r2SCAN run on Ag8InSn3 (#44) finished: Sn–neighbour distance averaged over the 12 closest atoms = 3.048 Å